First-principles data

NiPt<sub>3</sub>Si<sub>4</sub> (space group P2<sub>1</sub>/m, monoclinic), at 600 K; DFT-r2SCAN (remark: metallic, and in good metals electrons carry most of the heat; by r2SCAN, their part is 32 W/(m K) at 300 K; the lattice part leaves out scattering by electrons, so may be too high); lattice thermal conductivity κ<sub>L</sub>: 2.1 W/m-K; phonon thermal conductivity of the isotopically pure crystal: 2.1 W/m-K; lattice thermal conductivity at a grain size of 100 nm: 1.7 W/m-K; lattice heat diffusivity: 0.74 mm²/s; volumetric specific heat at constant volume: 2.81 MJ/(m³ K); heat-capacity-weighted phonon–phonon linewidth in per cent of frequency: 4.3
NaTbSe<sub>2</sub> (space group R-3m, rhombohedral), at 600 K; r2SCAN+rVV10; κ<sub>L</sub>,a: 2.2 W/m-K; lattice thermal conductivity along the b axis: 2.2 W/m-K; c-axis lattice thermal conductivity: 0.83 W/m-K
Ba3Ga3NbSi2O14 (space group P321), at 600 K; DFT-r2SCAN; κ<sub>L</sub>,a: 1.5 W/m-K; lattice thermal conductivity along the b axis: 1.5 W/m-K; c-axis lattice thermal conductivity: 1.9 W/m-K
anti-CdI2-type Ti<sub>2</sub>O, at 600 K; DFT-r2SCAN (remark: metallic, and in good metals electrons carry most of the heat; by r2SCAN, their part is 38 W/(m K) at 300 K; the lattice part leaves out scattering by electrons, so may be too high); κ<sub>L</sub>,a: 24 W/m-K; lattice thermal conductivity along the b axis: 24 W/m-K; c-axis lattice thermal conductivity: 13 W/m-K
CaV(CO<sub>3</sub>)<sub>2</sub> (space group R-3, rhombohedral), at 300 K; r2SCAN+U; lattice thermal conductivity κ<sub>L</sub>: 7.3 W/m-K; phonon thermal conductivity of the isotopically pure crystal: 7.4 W/m-K; lattice thermal conductivity at a grain size of 100 nm: 5.4 W/m-K; lattice heat diffusivity: 3.1 mm²/s; volumetric specific heat at constant volume: 2.35 MJ/(m³ K); heat-capacity-weighted phonon–phonon linewidth in per cent of frequency: 1.6
ZnInF<sub>6</sub> (space group R-3, rhombohedral), at 300 K; DFT-r2SCAN; κ<sub>L</sub>,a: 3.6 W/m-K; lattice thermal conductivity along the b axis: 3.6 W/m-K; c-axis lattice thermal conductivity: 5.4 W/m-K
CuCdGaS<sub>3</sub> (space group Cm, monoclinic), at 600 K; DFT-r2SCAN; κ<sub>L</sub>,a: 2.5 W/m-K; lattice thermal conductivity along the b axis: 3.1 W/m-K; c-axis lattice thermal conductivity: 2.4 W/m-K
Bi<sub>3</sub>FeO<sub>7</sub> (space group P2<sub>1</sub>, monoclinic), at 300 K; r2SCAN+U; lattice thermal conductivity κ<sub>L</sub>: 1.9 W/m-K; phonon thermal conductivity of the isotopically pure crystal: 1.9 W/m-K; lattice thermal conductivity at a grain size of 100 nm: 1.4 W/m-K; lattice heat diffusivity: 0.76 mm²/s; volumetric specific heat at constant volume: 2.47 MJ/(m³ K); heat-capacity-weighted phonon–phonon linewidth in per cent of frequency: 3.5
Rb4LaCe3S8 (space group R-3m), at 600 K; r2SCAN+rVV10; κ<sub>L</sub>,a: 1.9 W/m-K; lattice thermal conductivity along the b axis: 1.9 W/m-K; c-axis lattice thermal conductivity: 1.3 W/m-K
Cu2B2SeS3 (space group C2), at 600 K; DFT-r2SCAN; κ<sub>L</sub>,a: 4.4 W/m-K; lattice thermal conductivity along the b axis: 3.6 W/m-K; c-axis lattice thermal conductivity: 4.3 W/m-K
YSbSe<sub>3</sub> (space group P2<sub>1</sub>/m, monoclinic), at 600 K; r2SCAN+rVV10; κ<sub>L</sub>,a: 1.6 W/m-K; lattice thermal conductivity along the b axis: 2.7 W/m-K; c-axis lattice thermal conductivity: 0.46 W/m-K
12R-Mn$_{3}$CeBa$_{4}$O$_{12}$, evaluated at temperature T = 300 K; r2SCAN+U; lattice thermal conductivity κ<sub>L</sub>: 2.9 W/m-K; phonon thermal conductivity of the isotopically pure crystal: 2.9 W/m-K; lattice thermal conductivity at a grain size of 100 nm: 2.4 W/m-K; lattice heat diffusivity: 1.2 mm²/s; volumetric specific heat at constant volume: 2.38 MJ/(m³ K); heat-capacity-weighted phonon–phonon linewidth in per cent of frequency: 1.9